DFT results

* NiAu₂GaO₆ [C2/c]: r²SCAN+U mean Bader basin volume (Ni) 8.0 Å³, mean Bader basin volume (Au) 15.8 Å³, mean Bader basin volume (Ga) 8.0 Å³, mean Bader basin volume (O) 10.8 Å³
* Ca2LaNbO6 [I4/m]: BEEF-vdW (remark: doubtful) hole mass (harmonic mean over directions) 1.696 m_e
* Sr2HfGeO6 [P4/mmm]: r2SCAN calculated least direct gap 3.21 eV, calculated band gap with spin-orbit coupling 2.89 eV
* Mg₆Zn₂Al [Immm]: r2SCAN absorption of a small sphere in water (400 to 700 nm) 6.2 μm²/μm³, absorption of a small sphere in water (700 to 1350 nm) 1.7 μm²/μm³
* Ba₂YGaS₅ [P1̄]: r²SCAN+rVV10 energy above hull 0.0 meV/atom, cohesive energy 5.11 eV/atom, density 4.20 g/cm³
* Sr₈SnBi₅ [I4̄], 119Sn Mössbauer spectrum: r²SCAN+rVV10 isomer shift against CaSnO3 or SnO2 (Sn) 2.37 mm/s, quadrupole splitting (Sn) -0.05 mm/s
* AgCuBr₄ [C2/c]: r²SCAN+rVV10 mean electron effective mass 1.10 electron masses
* Al₅NAs₄ [Imm2]: PBEsol density of states within about 0.4 eV of the Fermi level 0.037 states/eV per atom, highest zone-centre vibration of the computed cell 644.8 cm⁻¹
* CuFeRh₄Se₈ [F4̄3m]: r2SCAN calculated band gap 0.49 eV
* BaAuSn [P6̄m2]: PBEsol (remark: doubtful: it relaxed to a cell whose proportions differ from the given one's by over 8%) lowest optical phonon at the zone centre (negative if imaginary) 72.79 cm⁻¹
* Ba4SbPCl2 [P2/m]: r²SCAN+rVV10 electrons per atom (filled shells, P 3p) 5.0, band centre from the valence band top (filled shells, P 3p) -0.70 eV, electrons per atom (filled shells, Cl 3p) 5.8, band centre from the valence band top (filled shells, Cl 3p) -4.89 eV
* AgSnBi [P4̄3m]: SevenNet-0 (machine-learned potential) formation energy 0.01 eV per atom